Calculated properties

compound, space group, case, theory, result
orthorhombic Li2O7Se2, No. 62, -, r²SCAN, energy above hull 17 meV/atom; cohesive energy 3.73 eV/atom; density 3.19 g/cm³
hexagonal CuP2Sc6, No. 189, -, r²SCAN, states at the Fermi level per eV per atom of its element (Sc 3d) 0.70; states at the Fermi level per eV per atom of its element (Cu 3d) 0.099; states at the Fermi level per eV per atom of its element (P 3p) 0.060
Sr2Cu2O5, Pbam, -, r²SCAN, "electrons per atom (filled shells, Cu 3d) 9.0; band centre from the Fermi level (filled shells, Cu 3d) -3.06 eV; electrons per atom (filled shells, O 2p) 5.1; band centre from the Fermi level (filled shells, O 2p) -2.30 eV"
rhombohedral Ba6Ni5O15, No. 155, -, HSEsol, calculated band gap 2.3 eV
orthorhombic Ag6Al6Y, No. 71, -, r²SCAN, states at the Fermi level per eV per atom of its element (Y 4d) 0.70; states at the Fermi level per eV per atom of its element (Ag 4d) 0.050; states at the Fermi level per eV per atom of its element (Al 3p) 0.25
orthorhombic MoRb2Se4, No. 62, -, r2SCAN+rVV10, field gradient Vzz (Mo) 1.42 ×10²¹ V/m²; field gradient's asymmetry (Mo) 0.48; quadrupole coupling size (Mo) 0.756 MHz; highest NQR line (Mo) 0.218 MHz
orthorhombic GaPtYb, No. 62, -, r²SCAN, "electrons per atom (filled shells, Yb 5d) 1.9; band centre from the Fermi level (filled shells, Yb 5d) -3.59 eV; electrons per atom (filled shells, Yb 4f) 13.7; band centre from the Fermi level (filled shells, Yb 4f) -0.35 eV; electrons per atom (filled shells, Pt 5d) 9.0; band centre from the Fermi level (filled shells, Pt 5d) -3.60 eV"
triclinic NbO5Sb, No. 2, "temperature: 300, grain: 50", HSE06, lattice thermal conductivity in its best direction at 300 K by the Boltzmann equation in HSE06 18.36 W/(m K); mean lattice thermal conductivity with one isotope of each element at 300 K by the Boltzmann equation in HSE06 14.46 W/(m K); share of the heat-carrying phonons' scattering that is by four-phonon collisions at 300 K by the Boltzmann equation in HSE06 3.0 %; free path beyond which half of the heat is carried at 300 K by the Boltzmann equation in HSE06 66.9 nm; lattice thermal conductivity along a at 300 K by the Boltzmann equation in HSE06 14.50 W/(m K); lattice thermal conductivity along b at 300 K by the Boltzmann equation in HSE06 16.97 W/(m K)